At the r²SCAN+rVV10 shifted to the HSE06 gap level, C9H14Cl3HgN [Ama2] shows a static refractive index n(0) of 1.73, an electronic dielectric constant of 2.98, an index of refraction at 589 nm of 1.76, a Δn (long-wavelength limit) of 0.183, a birefringence value (Δn) at λ = 589 nm of 0.202 and a ν_d of 28.
According to DFT-HSE06, PuN3O6 [R3m, no. 160] has a calculated band gap of 3.14 eV.
At the rSCAN level, MoLuN3 [Ama2, no. 40] shows a volume per atom of 14.0 A^3/atom.
According to PET-OMAD-S+D3(BJ) (machine-learned potential), Al2InYN4 [I-4, no. 82] has a softest optical mode frequency at q = 0 (negative if unstable) of 144.5 cm-1.
At the r²SCAN with HSE06 band edges level, an O vacancy defect in Zn4CdO5 [I-4m2, no. 119] (Wyckoff 4f, x = 0, y = 0.5, z = 0.06, most favourable chemical potentials for this defect) (remark: further charges may be stable) shows a defect formation energy at mid-gap of 0.26 eV.
At the DFT-r2SCAN level, GaY3S6 [Cmc21, no. 36] (T/K = 300) shows a cutoff frequency for 50% of the phonon heat transport of 46 cm-1 and a cutoff frequency for 90% of the phonon heat transport of 103 cm-1.
According to DFT-HSE06, F on O's site next to La on Al's site in alpha-Al2O3 [R-3c] (remark: some electrons of F_O–La_Al(-2) may be the host's own; shallow levels aren't counted) has a lowest charge at which the defect is stable of -2 e.
According to DFT-r2SCAN, Zr3NiAu2Zn3 [P-62m] has a reflectivity for light of wavelength 450 nm of 52 %, a reflectivity for light of wavelength 550 nm of 57 %, a reflectivity for light of wavelength 633 nm of 59 % and a reflectivity for light of wavelength 650 nm of 59 %.